First-principles data

compound & symmetry & method & remark & result \\
\hline
Th(CN2)2 & #148 & r2SCAN & - & magnetic moment 0.00 μB per formula unit \\
Li2CuTaO4 & #14 & r2SCAN & - & net magnetic moment 0.00 μB per formula unit \\
UPt4B & #191 & PBEsol & another spin order may be lower & magnetic moment 2.08 μB per formula unit \\
Hf3Rh5 & Pbam & r2SCAN & - & total magnetization per formula unit 0.00 μB \\
In3TaS4 & #217 & HSE06 & - & net magnetic moment 0.00 μB/formula unit \\
CoFeC2N6H12S4 & P1 & r2SCAN+rVV10 & the magnetic order is undecided & net magnetic moment 1.00 μB per formula unit \\
CsMnBr3 & P63/mmc & HSEsol & in its own antiferromagnetic order & total magnetic moment per formula unit 0.00 μB \\
olivine-type Mn2SiS4 & - & HSEsol & - & total magnetic moment 0.00 μB/formula unit \\